Computed values

| compound | space group | theory | result | measured |
|---|---|---|---|---|
| Sc$_2$O$_2$S (scandium oxysulphide) | P$\bar{3}$m1, no. 164 | DFT (PBEsol) | lowest optical phonon at the zone centre (negative if imaginary) 193.7 cm⁻¹; mean linear thermal expansion coefficient at 300 K 8.912 10⁻⁶/K; thermal expansion coefficient across the c axis at 300 K 8.132 10⁻⁶/K; thermal expansion coefficient along the c axis at 300 K 10.47 10⁻⁶/K; mean Grüneisen parameter at 300 K 1.585; heat capacity at constant pressure at 300 K 101.65 J/(mol K) | - |
| pyrite-type platinum diarsenide (PtAs2) | - | DFT (PBEsol) | lowest optical phonon at the zone centre (negative if imaginary) 100.8 cm⁻¹; mean linear thermal expansion coefficient at 300 K 6.655 10⁻⁶/K; mean Grüneisen parameter at 300 K 1.456; heat capacity at constant pressure at 300 K 69.87 J/(mol K); entropy at 298.15 K 89.13 J/(mol K) | - |
| CdIn2SnO6 | R-3 | DFT (r2SCAN) | lowest optical phonon at the zone centre (negative if imaginary) 89.38 cm⁻¹; mean linear thermal expansion coefficient at 300 K 4.505 10⁻⁶/K; mean Grüneisen parameter at 300 K 0.764; heat capacity at constant pressure at 300 K 199.8 J/(mol K); entropy at 298.15 K 216.4 J/(mol K) | - |
| ordered Sn$_{0.25}$Si$_{0.75}$O$_2$ | C2/m, no. 12 | DFT (PBEsol) | lowest optical phonon at the zone centre (negative if imaginary) 173.1 cm⁻¹; mean linear thermal expansion coefficient at 300 K 4.639 10⁻⁶/K; mean Grüneisen parameter at 300 K 1.223; heat capacity at constant pressure at 300 K 47.13 J/(mol K); entropy at 298.15 K 33.30 J/(mol K) | - |
| InGa$_3$Al$_2$Sb$_6$ | Pmm2, no. 25 | PET-OMAD-S (machine-learned potential) | lowest optical phonon at the zone centre (negative if imaginary) 36.81 cm⁻¹; mean linear thermal expansion coefficient at 300 K 4.330 10⁻⁶/K; mean Grüneisen parameter at 300 K 0.472; heat capacity at constant pressure at 300 K 283.1 J/(mol K); entropy at 298.15 K 462.1 J/(mol K) | - |
| A15 V3Pd | Pm-3n | DFT (r2SCAN) | lowest optical phonon at the zone centre (negative if imaginary) 91.62 cm⁻¹; mean linear thermal expansion coefficient at 300 K 7.261 10⁻⁶/K; mean Grüneisen parameter at 300 K 1.596; heat capacity at constant pressure at 300 K 96.92 J/(mol K); entropy at 298.15 K 117.28 J/(mol K) | - |
| fluorite-type mercury difluoride (HgF2) | - | DFT-LDA | lowest optical phonon at the zone centre (negative if imaginary) 214.3 cm⁻¹; mean linear thermal expansion coefficient at 300 K 17.63 10⁻⁶/K; mean Grüneisen parameter at 300 K 2.297; heat capacity at constant pressure at 300 K 70.86 J/(mol K); entropy at 298.15 K 95.52 J/(mol K) | - |
| HfSnO$_4$ | P2$_1$/c, no. 14 | DFT (r2SCAN) | lowest optical phonon at the zone centre (negative if imaginary) 94.80 cm⁻¹; mean linear thermal expansion coefficient at 300 K 2.783 10⁻⁶/K; mean Grüneisen parameter at 300 K 0.717; heat capacity at constant pressure at 300 K 113.22 J/(mol K); entropy at 298.15 K 112.62 J/(mol K) | - |
| VAl | P2$_1$/m, no. 11 | DFT (PBEsol) | lowest optical phonon at the zone centre (negative if imaginary) 172.0 cm⁻¹; mean linear thermal expansion coefficient at 300 K 8.463 10⁻⁶/K; mean Grüneisen parameter at 300 K 1.445; heat capacity at constant pressure at 300 K 44.88 J/(mol K); entropy at 298.15 K 45.06 J/(mol K) | - |
| SrO (strontium monoxide) | P6$_3$/mmc, no. 194 | DFT (PBEsol) | lowest optical phonon at the zone centre (negative if imaginary) 125.0 cm⁻¹; mean linear thermal expansion coefficient at 300 K 9.886 10⁻⁶/K; thermal expansion coefficient across the c axis at 300 K 7.980 10⁻⁶/K; thermal expansion coefficient along the c axis at 300 K 13.70 10⁻⁶/K; mean Grüneisen parameter at 300 K 1.217; heat capacity at constant pressure at 300 K 44.80 J/(mol K) | SrO (Fm-3m): heat capacity 45 J/(mol K) (298 K); SrO (NaCl type, Fm-3m): linear thermal expansion coefficient 13.7 10⁻⁶/K (273 to 573 K), linear thermal expansion coefficient 13.7 10⁻⁶/K (mean coefficient on heating, labelled alpha-1000); SrO (cubic, Fm-3m): linear thermal expansion coefficient 13.53 10⁻⁶/K (298 to 1273 K); SrO (rock-salt, Fm-3m): Grüneisen parameter 1.68 (thermodynamic, from thermal expansion, compressibility and specific heat) |
| Sc2YN3 | P21/m | DFT (PBEsol) | lowest optical phonon at the zone centre (negative if imaginary) 145.1 cm⁻¹; mean linear thermal expansion coefficient at 300 K 8.493 10⁻⁶/K; mean Grüneisen parameter at 300 K 1.841; heat capacity at constant pressure at 300 K 119.88 J/(mol K); entropy at 298.15 K 105.78 J/(mol K) | - |
| Mg2AsN3 | Cmc21 | DFT (r2SCAN) | lowest optical phonon at the zone centre (negative if imaginary) 189.8 cm⁻¹; mean linear thermal expansion coefficient at 300 K 4.390 10⁻⁶/K; mean Grüneisen parameter at 300 K 0.792; heat capacity at constant pressure at 300 K 102.96 J/(mol K); entropy at 298.15 K 83.76 J/(mol K) | - |